Calculated properties

CaMg6Ga6 (space group Immm, orthorhombic) / DFT (r2SCAN) / field gradient Vzz (Ca) -0.63 ×10²¹ V/m² / field gradient's asymmetry (Ca) 0.63 / quadrupole coupling size (Ca) 0.622 MHz / highest NQR line (Ca) 0.128 MHz
SrB2S4 (space group R-3, rhombohedral), holes / HSE06 with spin–orbit coupling / Seebeck coefficient at 900 K (doping 1e+18 per cm³) 804 μV/K / Seebeck coefficient at 900 K (doping 1e+19 per cm³) 606 μV/K / Seebeck coefficient at 900 K (doping 1e+20 per cm³) 407 μV/K / Seebeck coefficient at 900 K (doping 1e+21 per cm³) 211 μV/K